Simulation summary

| Formula | Symmetry | Method | Remark | Result |
|---|---|---|---|---|
| Rb2Se2 | P-62m | HSE06+SOC | - | S (undoped, 900 K) -860 uV/K |
| BiAsSe3 | R3m | r2SCAN+SOC | The undoped crystal's own electrons and holes change the coefficient by 10 μV/K or more up to 10¹⁹ per cm³ at 600 K and up to 10²⁰ at 900 K, and the second set's often at heavier doping and lower temperature too. Those values, of which some even have their sign reversed, hang on the gap, and on giving electrons and holes the same relaxation time. r2SCAN usually makes a gap too narrow. HSE06 gives these bands a gap of 0.46 eV | S (undoped, 600 K) -49 uV/K; S (undoped, 900 K) -44 uV/K |